| formula | symmetry | system | method | remark | result |
|---|---|---|---|---|---|
| monoclinic SiSe₂ | P2₁/c, #14 | vacancy on the silicon sublattice, 4e site (0.16, 0.15, 0.28) | r2SCAN+rVV10 with HSE06 band edges | further charges may be stable | no. of unpaired electrons for defect charge 0 0.00; no. of unpaired electrons for defect charge -1 1; no. of unpaired electrons for defect charge -2 0.00 |
| orthorhombic LaScO₃ | Pnma, #62 | zirconium-on-lanthanum substitution | r2SCAN with HSE06 band edges | - | no. of unpaired electrons for defect charge +1 0.00; no. of unpaired electrons for defect charge 0 1 |
| RbSbS2 | P-1 | Sn on Sb's site, site 2i at 0.28 0.99 0.59 | r2SCAN+rVV10 with HSE06 band edges | - | no. of unpaired electrons for defect charge +1 0.00; no. of unpaired electrons for defect charge 0 1; no. of unpaired electrons for defect charge -1 0.00 |
| Ca4TiN4 | P-1 | N vacancy, site 2i at 0.03 0.29 0.89 | r2SCAN with HSE06 band edges | further charges may be stable | no. of unpaired electrons for defect charge +3 0.00; no. of unpaired electrons for defect charge +1 0.00; no. of unpaired electrons for defect charge 0 1 |
| Na₂MgSi₅O₁₂ clinopyroxene | - | lithium-on-magnesium substitution | r2SCAN with HSE06 band edges | - | no. of unpaired electrons for defect charge +1 2; no. of unpaired electrons for defect charge 0 1; no. of unpaired electrons for defect charge -1 0.00 |
| tungstenite (WS₂) | P6₃/mmc, #194 | interstitial arsenic atom | r2SCAN+rVV10 with HSE06 band edges | - | no. of unpaired electrons for defect charge +2 1; no. of unpaired electrons for defect charge -1 0.00 |
| tetragonal Be₂GeSiAs₄ | I-4, #82 | cerium-on-germanium substitution | r2SCAN with HSE06 band edges | - | no. of unpaired electrons for defect charge 0 0.00; no. of unpaired electrons for defect charge -1 1 |
| AgMg2GaTe4 | I-42m | Ga on Mg's site | r2SCAN+rVV10 with HSE06 band edges | - | no. of unpaired electrons for defect charge +1 0.00; no. of unpaired electrons for defect charge 0 1; no. of unpaired electrons for defect charge -1 0.00 |
| orthorhombic BaCaZnP₂ | Cmc2₁, #36 | vacancy on the phosphorus sublattice, Wyckoff position 4a (0, 0.45, 0.51) | r2SCAN+rVV10 with HSE06 band edges | further charges may be stable | no. of unpaired electrons for defect charge +2 1; no. of unpaired electrons for defect charge +1 0.00 |
| cubic Ag₃TaS₄ | P-43m, #215 | vacancy on the sulfur sublattice | r2SCAN+rVV10 with HSE06 band edges | - | no. of unpaired electrons for defect charge 0 0.00; no. of unpaired electrons for defect charge -1 1 |
| orthorhombic Ti₃GeO₈ | C222, #21 | nitrogen-on-oxygen substitution, at (x, y, z) = (0, 0.2, 0), Wyckoff 4g | r2SCAN with HSE06 band edges | further charges may be stable | no. of unpaired electrons for defect charge +3 0.00; no. of unpaired electrons for defect charge +2 1; no. of unpaired electrons for defect charge -1 0.00 |
| triclinic InGa₃O₆ | P-1, #2 | magnesium-on-indium substitution | r2SCAN with HSE06 band edges | further charges may be stable | no. of unpaired electrons for defect charge 0 1; no. of unpaired electrons for defect charge -1 0.00 |